Simulation summary

## Al2S3 (space group I41/amd), at 300 K
DFT (r2SCAN) results
median mean free path of heat carriers: 70 nm
median phonon group velocity (heat-carrying modes): 4.1 km s⁻¹
median lifetime of heat-carrying phonons: 14 ps

## AlZnV2 (space group P4/mmm, No. 123)
DFT (r2SCAN) results
ε_2^inter(0.5 eV): 18
ε_2^inter(0.75 eV): 12
ε_2^inter(1 eV): 15
ε_2^inter(1.25 eV): 17
ε_2^inter(1.5 eV): 18
ε_2^inter(2 eV): 26

## CuPbRbF6 (space group Imma, No. 74)
DFT (r2SCAN) results
Cu-site μ_spin magnitude (incl. SOC): 1.16 Bohr magnetons

## gadolinium monosilicide contact to cadmium sulfide (0001)
r2SCAN with HSE06 band edges results
remark: this method failed a lab check: a barrier's change between two contacts on one III–V crystal; this method failed a lab check: a barrier's change between two nitrides or other such compounds on Si or Ge; 4f levels left out
n-type barrier height: -0.613 eV
p-type barrier height: 2.78 eV

## α-Ga(100)/orthorhombic SrSn(010) interface
r2SCAN+rVV10 results
work per unit area to separate the interface into two free surfaces: 1.11 J m-2
shortest distance across the interface: 2.99 Å
work function of Ga minus that of SrSn: 2.40 eV

## high-temperature hexagonal Al2BaO4, +2.4% equibiaxial strain in (0001), other strain components zero
DFT-PBEsol results
total energy per atom referenced to zero strain: 10.27 meV/atom
⟨σ_∥⟩ (tension positive): 4.496 GPa

## Mo2KO2Cl6 (space group C2/m, No. 12)
DFT (r2SCAN) results
mean-field estimate of the ordering temperature: 464 K
Θ_CW: 449 K
energy span of the magnon dispersion: 286 meV
minimum spin-wave velocity: 1.8 km s⁻¹

## MgFrBr3 (space group P6_3/mmc, No. 194)
r2SCAN+rVV10 results
V_zz at the Fr nucleus: 7.70 ×10²¹ V/m²
EFG asymmetry parameter η at the Fr site: 0.00
V_zz at the Mg nucleus: -0.16 ×10²¹ V/m²
EFG asymmetry parameter η at the Mg site: 0.00
magnitude of C_Q(Mg): 0.770 MHz
position of the highest-frequency peak in the magnesium NQR spectrum: 0.231 MHz

## RuCr3 (space group P4/mmm, No. 123)
DFT (r2SCAN) results
magnetic polarization J: 0.44 T
spin polarization P at the Fermi energy: 79 %

## SnTi2TaS8 (space group C2/m, No. 12), neutral S vacancy (VS) (site 2 of 4), 24-atom simulation cell
TM results
D(E) averaged from about 0.4 eV below to about 0.4 eV above E_F: 0.563 states/eV per atom

## amorphous Ga2O3-In2O3-GeO2-SnO2 (24.2 mol% In2O3, 23.4 mol% GeO2 and 20.3 mol% SnO2, balance Ga2O3)
r2SCAN+rVV10 results
remark: a learned potential made the glass
high-frequency dielectric constant: 3.95
static dielectric constant ε_0: 14.6

## CuLi2IrH6 (space group P-3m1)
SevenNet-0 (machine-learned potential) results
heat of formation: -0.3 eV atom⁻¹